Calculated properties

Calculations on AgLiZnTe2 (P3m1) with r2SCAN meta-GGA (remark: doubtful) yield a static dielectric constant of 17.4.
With r2SCAN meta-GGA, we obtain for fluorite CdF2 (No. 225) a static dielectric constant of 7.9. When it is measured, the static permittivity is 8.33 (300 K, 100 kHz to 10 MHz).